Calculated properties

We ran MACE-MPA-0 (machine-learned potential) on Nb3MoRu2 (P4/mmm, tetragonal) (+2% equibiaxial strain in (001), other strain components zero) and found that its elastic strain energy is 20.39 meV/atom and its average of the two in-plane principal stresses (tension taken as positive) is 9.545 GPa.
When ZrAgGe2 (P4/nmm, tetragonal) is calculated with MACE-MPA-0 (machine-learned potential), the formation energy is -0.40 eV/atom.
When Ba3WO5Br2 (Cmcm, orthorhombic) is calculated with r2SCAN meta-GGA, the E_hull is 0.0 meV/atom, the cohesion energy is 5.67 eV/atom, the ρ is 5.69 g cm⁻³ and the spin-orbit-corrected formation energy per atom is -2.856 eV/atom.
When LaZrZn2 (P4/mmm, tetragonal) is calculated with r2SCAN meta-GGA, the La 5d orbital occupancy per atom is 2.7, the barycentre of the filled part of the La 5d band referenced to the Fermi energy is -1.58 eV, the La 4f orbital occupancy per atom is 0.2, the barycentre of the filled part of the La 4f band referenced to the Fermi energy is -0.99 eV, the Zr 4d orbital occupancy per atom is 3.5 and the barycentre of the filled part of the Zr 4d band referenced to the Fermi energy is -1.65 eV.